DFT results

Ir2Cu2Zn5 (space group P-1) by r²SCAN -> ωp 4.81 eV, RMS Fermi velocity 6.57 ×10⁵ m/s, ρλ 14.7 ×10⁻¹⁶ Ω m², ωp,min 3.55 eV, ωp,max 5.49 eV, ρλ product along the best axis 11.9 ×10⁻¹⁶ Ω m²
I-42d AgAlTe2(101) on Fm-3m BaF2(111), fit 2 by r²SCAN+rVV10 with HSE06 band edges -> barrier height for holes going from the film to the substrate 4.67 eV, barrier height for electrons going from the substrate to the film -2.20 eV